Zr8NiPtGa2 in P422 | HSE06 | unit-cell volume 238.2 Å³ | number of formula units Z 1 | volume per atom 19.85 Å³
Sc2TlBi3 in P-6m2, #187 | PBE | unit-cell volume (Z = 1) 186.9 Å³
InGa3AsBi3 in Amm2, #38 | r2SCAN | unit-cell volume 497.4 Å³ | number of formula units Z 2
Ti3GeO8 in C2/m | rigid-ion Morse (force field) | unit-cell volume 244.6 Å³ | number of formula units Z 2 | volume per atom 10.19 Å³
RuNiAl2 in P4/mmm, #123 | r2SCAN | unit-cell volume 50.44 Å³ | number of formula units Z 1 | volume per atom 12.61 Å³
Pt12CuAu5 in P31m | r2SCAN | unit-cell volume 282.2 Å³ | number of formula units Z 1
Rb2AgI in R-3m, #166 | r2SCAN+rVV10 | unit-cell volume (hexagonal axes) 567.0 Å³ | number of formula units Z 3
Ag2PbHgTe3S in Cm | r2SCAN+rVV10 | unit-cell volume 505.6 Å³ | number of formula units Z 2
Li2IrH2 in I4/mmm | r2SCAN | unit-cell volume 89.70 Å³ | number of formula units Z 2
Li2SrMg10 in Fmmm | r2SCAN | unit-cell volume 1262 Å³ | number of atoms in the cell 52
Ca2IrPtSn4 in Amm2, #38 | BLYP | unit-cell volume 398.3 Å³ | number of atoms in the cell 16 | volume per atom 24.90 Å³
Sr3H4(BH4)2 in Immm, #71 | r2SCAN | unit-cell volume 368.9 Å³ | number of atoms in the cell 34